DFT results

Calculations on p-type transport in Ba4HfTi3O12 (I4mm) with r2SCAN+SOC yield a Seebeck coefficient at 300 K (doping 1e+18 per cm³) of 643 μV/K, a Seebeck coefficient at 300 K (doping 1e+19 per cm³) of 445 μV/K, a Seebeck coefficient at 300 K (doping 1e+20 per cm³) of 252 μV/K and a Seebeck coefficient at 300 K (doping 1e+21 per cm³) of 86 μV/K.
Calculations on p-type transport in Ag2GaAlS4 (I-4) with r2SCAN+SOC yield a Seebeck coefficient at 300 K (doping 1e+18 per cm³) of 689 μV/K, a Seebeck coefficient at 300 K (doping 1e+19 per cm³) of 492 μV/K, a Seebeck coefficient at 300 K (doping 1e+20 per cm³) of 306 μV/K and a Seebeck coefficient at 300 K (doping 1e+21 per cm³) of 147 μV/K.
Calculations on negative charge carriers (e⁻) in Zr2FePdBi2 (I-42d) with HSE06+SOC yield a Seebeck coefficient at 300 K (doping 1e+18 per cm³) of -520 μV/K, a Seebeck coefficient at 300 K (doping 1e+19 per cm³) of -325 μV/K, a Seebeck coefficient at 300 K (doping 1e+20 per cm³) of -149 μV/K and a Seebeck coefficient at 300 K (doping 1e+21 per cm³) of -55 μV/K.
With r2SCAN+SOC, we obtain for negative charge carriers (e⁻) in chalcopyrite InGaP2 (I-42d) a Seebeck coefficient at 300 K (doping 1e+18 per cm³) of -212 μV/K, a Seebeck coefficient at 300 K (doping 1e+19 per cm³) of -73 μV/K and a Seebeck coefficient at 300 K (doping 1e+20 per cm³) of -101 μV/K.
With r2SCAN+SOC, we obtain for p-type transport in BaCu4As2 (R-3m) (remark: The undoped crystal's own electrons and holes change the coefficient by 10 μV/K or more up to 10²¹ per cm³ at 300 K, up to 10²¹ at 600 K and up to 10²¹ at 900 K, and the second set's often at heavier doping and lower temperature too. Those values, of which some even have their sign reversed, hang on the overlap, and on giving electrons and holes the same relaxation time. r2SCAN can close a real gap) a Seebeck coefficient at 300 K (doping 1e+18 per cm³) of -5 μV/K, a Seebeck coefficient at 300 K (doping 1e+19 per cm³) of -5 μV/K and a Seebeck coefficient at 300 K (doping 1e+20 per cm³) of -4 μV/K.
With HSE06+SOC, we obtain for electrons in SrAg2SiSe4 (I222) a Seebeck coefficient at 300 K (doping 1e+18 per cm³) of -303 μV/K, a Seebeck coefficient at 300 K (doping 1e+19 per cm³) of -128 μV/K and a Seebeck coefficient at 300 K (doping 1e+20 per cm³) of -36 μV/K.
With r2SCAN+SOC, we obtain for p-type transport in SrPt4P6 (C2/c) (remark: The undoped crystal's own electrons and holes change the coefficient by 10 μV/K or more up to 10¹⁸ per cm³ at 600 K and up to 10¹⁹ at 900 K, and the second set's often at heavier doping and lower temperature too. Those values, of which some even have their sign reversed, hang on the gap, and on giving electrons and holes the same relaxation time. r2SCAN usually makes a gap too narrow. HSE06 gives these bands a gap of 0.84 eV) a Seebeck coefficient at 300 K (doping 1e+18 per cm³) of 568 μV/K, a Seebeck coefficient at 300 K (doping 1e+19 per cm³) of 371 μV/K, a Seebeck coefficient at 300 K (doping 1e+20 per cm³) of 184 μV/K and a Seebeck coefficient at 300 K (doping 1e+21 per cm³) of 47 μV/K.
With r2SCAN+SOC, we obtain for negative charge carriers (e⁻) in CsAlF4·2H2O (C2/c) a Seebeck coefficient at 300 K (doping 1e+18 per cm³) of -406 μV/K, a Seebeck coefficient at 300 K (doping 1e+19 per cm³) of -215 μV/K and a Seebeck coefficient at 300 K (doping 1e+20 per cm³) of -69 μV/K.
Calculations on electrons in BiGeF7 (P21) with HSE06+SOC yield a Seebeck coefficient at 300 K (doping 1e+18 per cm³) of -511 μV/K, a Seebeck coefficient at 300 K (doping 1e+19 per cm³) of -315 μV/K, a Seebeck coefficient at 300 K (doping 1e+20 per cm³) of -141 μV/K and a Seebeck coefficient at 300 K (doping 1e+21 per cm³) of -59 μV/K.
With r2SCAN+SOC, we obtain for negative charge carriers (e⁻) in CoAsS (P2_13) (remark: The undoped crystal's own electrons and holes change the coefficient by 10 μV/K or more up to 10¹⁹ per cm³ at 900 K, and the second set's often at heavier doping and lower temperature too. Those values hang on the gap, and on giving electrons and holes the same relaxation time. r2SCAN usually makes a gap too narrow. HSE06 gives these bands a gap of 1.72 eV) a Seebeck coefficient at 300 K (doping 1e+18 per cm³) of -734 μV/K, a Seebeck coefficient at 300 K (doping 1e+19 per cm³) of -536 μV/K, a Seebeck coefficient at 300 K (doping 1e+20 per cm³) of -338 μV/K and a Seebeck coefficient at 300 K (doping 1e+21 per cm³) of -148 μV/K.
With HSE06, we obtain for negative charge carriers (e⁻) in rock-salt ErP a Seebeck coefficient at 300 K (doping 1e+18 per cm³) of -6 μV/K, a Seebeck coefficient at 300 K (doping 1e+19 per cm³) of -6 μV/K, a Seebeck coefficient at 300 K (doping 1e+20 per cm³) of -7 μV/K and a Seebeck coefficient at 300 K (doping 1e+21 per cm³) of -16 μV/K.
With r2SCAN+SOC, we obtain for p-type transport in CuGaTe2 (R3m) (remark: The undoped crystal's own electrons and holes change the coefficient by 10 μV/K or more up to 10²⁰ per cm³ at 300 K, up to 10²¹ at 600 K and up to 10²¹ at 900 K, and the second set's often at heavier doping and lower temperature too. Those values, of which some even have their sign reversed, hang on the overlap, and on giving electrons and holes the same relaxation time. r2SCAN can close a real gap. HSE06 gives these bands no gap) a Seebeck coefficient at 300 K (doping 1e+18 per cm³) of -14 μV/K, a Seebeck coefficient at 300 K (doping 1e+19 per cm³) of -14 μV/K, a Seebeck coefficient at 300 K (doping 1e+20 per cm³) of -9 μV/K and a Seebeck coefficient at 300 K (doping 1e+21 per cm³) of 24 μV/K.
Calculations on p-type transport in BaZnSi3O8 (P-1) with HSE06+SOC (remark: The holes are so heavy that they may hop rather than move in bands, which the calculation assumes) yield a Seebeck coefficient at 300 K (doping 1e+18 per cm³) of 750 μV/K, a Seebeck coefficient at 300 K (doping 1e+19 per cm³) of 552 μV/K, a Seebeck coefficient at 300 K (doping 1e+20 per cm³) of 354 μV/K and a Seebeck coefficient at 300 K (doping 1e+21 per cm³) of 159 μV/K.
With HSE06+SOC, we obtain for holes in K4ZnAs2 (R-3m) a Seebeck coefficient at 300 K (doping 1e+18 per cm³) of 764 μV/K, a Seebeck coefficient at 300 K (doping 1e+19 per cm³) of 566 μV/K, a Seebeck coefficient at 300 K (doping 1e+20 per cm³) of 368 μV/K and a Seebeck coefficient at 300 K (doping 1e+21 per cm³) of 171 μV/K.
Calculations on holes in Ca2InAlS5 (Cmc21) with r2SCAN+SOC yield a Seebeck coefficient at 300 K (doping 1e+18 per cm³) of 647 μV/K, a Seebeck coefficient at 300 K (doping 1e+19 per cm³) of 449 μV/K and a Seebeck coefficient at 300 K (doping 1e+20 per cm³) of 256 μV/K.
With HSE06+SOC, we obtain for negative charge carriers (e⁻) in NbV3O10 (P-4m2) a Seebeck coefficient at 300 K (doping 1e+18 per cm³) of -648 μV/K, a Seebeck coefficient at 300 K (doping 1e+19 per cm³) of -450 μV/K, a Seebeck coefficient at 300 K (doping 1e+20 per cm³) of -252 μV/K and a Seebeck coefficient at 300 K (doping 1e+21 per cm³) of -70 μV/K.
With r2SCAN+SOC, we obtain for p-type transport in Y2ZnSe4 (Fd-3m) (remark: The undoped crystal's own electrons and holes change the coefficient by 10 μV/K or more up to 10¹⁸ per cm³ at 600 K and up to 10¹⁹ at 900 K, and the second set's often at heavier doping and lower temperature too. Those values, of which some even have their sign reversed, hang on the gap, and on giving electrons and holes the same relaxation time. r2SCAN usually makes a gap too narrow. HSE06 gives these bands a gap of 0.91 eV) a Seebeck coefficient at 300 K (doping 1e+18 per cm³) of 500 μV/K, a Seebeck coefficient at 300 K (doping 1e+19 per cm³) of 304 μV/K, a Seebeck coefficient at 300 K (doping 1e+20 per cm³) of 129 μV/K and a Seebeck coefficient at 300 K (doping 1e+21 per cm³) of 37 μV/K.
Calculations on negative charge carriers (e⁻) in defect chalcopyrite CdAl2S4 (I-4) with r2SCAN+SOC yield a Seebeck coefficient at 300 K (doping 1e+18 per cm³) of -336 μV/K, a Seebeck coefficient at 300 K (doping 1e+19 per cm³) of -154 μV/K and a Seebeck coefficient at 300 K (doping 1e+20 per cm³) of -43 μV/K.
Calculations on p-type transport in BiSb3S6 (P2_1/m) with r2SCAN+SOC (remark: The undoped crystal's own electrons and holes change the coefficient by 10 μV/K or more up to 10¹⁹ per cm³ at 900 K, and the second set's often at heavier doping and lower temperature too. Those values hang on the gap, and on giving electrons and holes the same relaxation time. r2SCAN usually makes a gap too narrow. HSE06 gives these bands a gap of 1.24 eV) yield a Seebeck coefficient at 300 K (doping 1e+18 per cm³) of 607 μV/K, a Seebeck coefficient at 300 K (doping 1e+19 per cm³) of 409 μV/K, a Seebeck coefficient at 300 K (doping 1e+20 per cm³) of 214 μV/K and a Seebeck coefficient at 300 K (doping 1e+21 per cm³) of 25 μV/K.
Calculations on p-type transport in Nb2Se9 (P-1) with HSE06+SOC yield a Seebeck coefficient at 300 K (doping 1e+18 per cm³) of 645 μV/K, a Seebeck coefficient at 300 K (doping 1e+19 per cm³) of 447 μV/K, a Seebeck coefficient at 300 K (doping 1e+20 per cm³) of 252 μV/K and a Seebeck coefficient at 300 K (doping 1e+21 per cm³) of 88 μV/K.
With HSE06+SOC, we obtain for negative charge carriers (e⁻) in cubic Cs2AgInCl6 a Seebeck coefficient at 300 K (doping 1e+18 per cm³) of -337 μV/K, a Seebeck coefficient at 300 K (doping 1e+19 per cm³) of -154 μV/K and a Seebeck coefficient at 300 K (doping 1e+20 per cm³) of -42 μV/K.
Calculations on negative charge carriers (e⁻) in BaSeO4 (Pnma) with HSE06+SOC yield a Seebeck coefficient at 300 K (doping 1e+18 per cm³) of -409 μV/K, a Seebeck coefficient at 300 K (doping 1e+19 per cm³) of -218 μV/K and a Seebeck coefficient at 300 K (doping 1e+20 per cm³) of -71 μV/K.
With r2SCAN+SOC, we obtain for p-type transport in Ir2ZnB2 (I4/mmm) (remark: The undoped crystal's own electrons and holes change the coefficient by 10 μV/K or more up to 10²¹ per cm³ at 300 K, up to 10²¹ at 600 K and up to 10²¹ at 900 K, and the second set's often at heavier doping and lower temperature too. Those values hang on the overlap, and on giving electrons and holes the same relaxation time. r2SCAN can close a real gap. HSE06 gives these bands no gap) a Seebeck coefficient at 300 K (doping 1e+18 per cm³) of 9 μV/K, a Seebeck coefficient at 300 K (doping 1e+19 per cm³) of 9 μV/K, a Seebeck coefficient at 300 K (doping 1e+20 per cm³) of 10 μV/K and a Seebeck coefficient at 300 K (doping 1e+21 per cm³) of 14 μV/K.
Calculations on negative charge carriers (e⁻) in SmIrSi3 (I4mm) with r2SCAN+SOC (remark: The undoped crystal's own electrons and holes change the coefficient by 10 μV/K or more up to 10²¹ per cm³ at 300 K, up to 10²¹ at 600 K and up to 10²¹ at 900 K, and the second set's often at heavier doping and lower temperature too. Those values, of which some even have their sign reversed, hang on the overlap, and on giving electrons and holes the same relaxation time. In the DFT code and without spin-orbit coupling, HSE06 gives these bands no gap) yield a Seebeck coefficient at 300 K (doping 1e+18 per cm³) of 2 μV/K, a Seebeck coefficient at 300 K (doping 1e+19 per cm³) of 2 μV/K, a Seebeck coefficient at 300 K (doping 1e+20 per cm³) of 2 μV/K and a Seebeck coefficient at 300 K (doping 1e+21 per cm³) of 0 μV/K.
With HSE06+SOC, we obtain for p-type transport in CaPd2F6 (C2/c) a Seebeck coefficient at 300 K (doping 1e+18 per cm³) of 659 μV/K, a Seebeck coefficient at 300 K (doping 1e+19 per cm³) of 460 μV/K, a Seebeck coefficient at 300 K (doping 1e+20 per cm³) of 262 μV/K and a Seebeck coefficient at 300 K (doping 1e+21 per cm³) of 76 μV/K.
With HSE06+SOC, we obtain for p-type transport in KNa3WO5 (C2/m) (remark: The holes are so heavy that they may hop rather than move in bands, which the calculation assumes) a Seebeck coefficient at 300 K (doping 1e+18 per cm³) of 764 μV/K, a Seebeck coefficient at 300 K (doping 1e+19 per cm³) of 565 μV/K, a Seebeck coefficient at 300 K (doping 1e+20 per cm³) of 367 μV/K and a Seebeck coefficient at 300 K (doping 1e+21 per cm³) of 165 μV/K.
With r2SCAN+SOC, we obtain for p-type transport in anatase-type TaON a Seebeck coefficient at 300 K (doping 1e+18 per cm³) of 498 μV/K, a Seebeck coefficient at 300 K (doping 1e+19 per cm³) of 302 μV/K, a Seebeck coefficient at 300 K (doping 1e+20 per cm³) of 127 μV/K and a Seebeck coefficient at 300 K (doping 1e+21 per cm³) of 41 μV/K.
Calculations on p-type transport in InVO4 (Cmcm) with r2SCAN+SOC yield a Seebeck coefficient at 300 K (doping 1e+18 per cm³) of 611 μV/K, a Seebeck coefficient at 300 K (doping 1e+19 per cm³) of 415 μV/K, a Seebeck coefficient at 300 K (doping 1e+20 per cm³) of 238 μV/K and a Seebeck coefficient at 300 K (doping 1e+21 per cm³) of 126 μV/K.
Calculations on electrons in cristobalite-type BAsO4 (I-4) with HSE06+SOC yield a Seebeck coefficient at 300 K (doping 1e+18 per cm³) of -435 μV/K, a Seebeck coefficient at 300 K (doping 1e+19 per cm³) of -242 μV/K, a Seebeck coefficient at 300 K (doping 1e+20 per cm³) of -85 μV/K and a Seebeck coefficient at 300 K (doping 1e+21 per cm³) of -21 μV/K.
Calculations on holes in Ca2In2O5 (Ima2) with HSE06+SOC yield a Seebeck coefficient at 300 K (doping 1e+18 per cm³) of 554 μV/K, a Seebeck coefficient at 300 K (doping 1e+19 per cm³) of 356 μV/K, a Seebeck coefficient at 300 K (doping 1e+20 per cm³) of 159 μV/K and a Seebeck coefficient at 300 K (doping 1e+21 per cm³) of 23 μV/K.
Calculations on p-type transport in LaAlGe (I4_1md) with HSE06+SOC yield a Seebeck coefficient at 300 K (doping 1e+18 per cm³) of -9 μV/K, a Seebeck coefficient at 300 K (doping 1e+19 per cm³) of -5 μV/K, a Seebeck coefficient at 300 K (doping 1e+20 per cm³) of 28 μV/K and a Seebeck coefficient at 300 K (doping 1e+21 per cm³) of 39 μV/K.
With r2SCAN+SOC, we obtain for p-type transport in SrCuSbOSe2 (P2_1/m) (remark: The undoped crystal's own electrons and holes change the coefficient by 10 μV/K or more up to 10¹⁸ per cm³ at 900 K, and the second set's often at heavier doping and lower temperature too. Those values hang on the gap, and on giving electrons and holes the same relaxation time. r2SCAN usually makes a gap too narrow. HSE06 gives these bands a gap of 1.78 eV) a Seebeck coefficient at 300 K (doping 1e+18 per cm³) of 695 μV/K, a Seebeck coefficient at 300 K (doping 1e+19 per cm³) of 497 μV/K, a Seebeck coefficient at 300 K (doping 1e+20 per cm³) of 301 μV/K and a Seebeck coefficient at 300 K (doping 1e+21 per cm³) of 122 μV/K.